{"compound": "rhombohedral HgRb₆Br₈", "space_group": "#148", "method": "r²SCAN+rVV10", "E_form [eV/atom]": -1.7}
{"compound": "Sr2CaO3", "space_group": "P-3m1", "method": "PBEsol", "min. optical phonon freq. at Γ (imag. as negative) [cm^-1]": 98.38}
{"compound": "triclinic Au₂Pd₈Ni", "space_group": "#2", "method": "r²SCAN", "calculated band gap [eV]": 0.0}
{"compound": "GaIrSe3", "space_group": "P21/m", "method": "HSE06", "calculated band gap [eV]": 1.6}
{"compound": "monoclinic CuZnPb₄O₆", "space_group": "#12", "system": "lattice parameters set to Ba₄ZnCuO₆ values", "method": "SevenNet-l3i5 (machine-learned potential)", "remark": "without LO-TO splitting", "highest optical phonon frequency at Γ [cm^-1]": 630}
{"compound": "rhombohedral Co₂BaGeO₆", "space_group": "#167", "method": "r²SCAN+U", "net magnetic moment μ [μB per atom]": 0.0}
{"compound": "orthorhombic Ti₂Sc", "space_group": "#63", "method": "r²SCAN", "Im ε_inter at ħω = 3 eV": 14, "Im ε_inter at ħω = 5 eV": 5.6}
{"compound": "Y3AgAl", "space_group": "Cmcm", "method": "r²SCAN", "logarithmic derivative of the magnetic moment with respect to volume": -0.71, "incompressibility K [GPa]": 58.0}
{"compound": "monoclinic OsCdBr₆", "space_group": "#12", "method": "r²SCAN+rVV10 shifted to the HSE06 gap", "zero-frequency electronic refractive index": 2.34, "ion-clamped dielectric constant": 5.49, "refractive index n (λ = 589 nm)": 2.79, "Δn(λ → ∞)": 0.320, "birefringence value (Δn) at λ = 589 nm": 0.962, "energy at which direct absorption first reaches 1 per micrometre [eV]": 1.82}
{"compound": "CuAuO2", "space_group": "R-3m", "method": "HSE06", "average volume per atom [A^3/atom]": 14}
{"compound": "scheelite-type barium tungsten oxide", "space_group": "#88", "system": "V_O (q = 0) center", "method": "r²SCAN", "total magnetic moment change ΔM upon vacancy formation [μ_B]": 0.00}
{"compound": "trigonal Ta₂PbBa₃O₉", "space_group": "#164", "method": "r²SCAN", "remark": "without LO-TO splitting", "highest optical phonon frequency at Γ [cm^-1]": 820}